At the rev-vdW-DF2 level, ordered Sc0.375In0.375Ga0.25N (#10) shows a calculated energy band gap of 1.28 eV. At the r2SCAN+rVV10 level, Al3NbO6 (#194) shows a volume of 9.6 Å³/atom.